Computed values

Compound, Space group, Functional, αe, Electron polaron stabilization energy [meV], Electron-polaron mass m_pol [m_0], Hole polaron coupling constant (Froehlich alpha), Polaron binding energy for holes [meV], Effective mass of the hole polaron [m_0]
Fe2Se3S, Pm, DFT (r2SCAN), 0.317, 13, 2.0, 0.194, 8.2, 0.79